| compound | symmetry | theory | result |
|---|---|---|---|
| Tl2Ge7S8 | P21/c | vdW-DF3-opt2 | volume of the conventional unit cell 1549 Å³; number of formula units Z 4; volume per atom 22.78 Å³ |
| monoclinic BaSr$_2$Nb$_6$F$_{20}$ | C2/c | PBEsol | unit-cell volume (Z = 4) 1907 Å³ |
| Au3Cu | Pm-3m | optB86b-vdW | unit-cell volume 64.62 Å³; number of atoms in the cell 4 |
| W8Hg | I4/mmm | r2SCAN | cell volume 294.8 Å³; number of formula units Z 2 |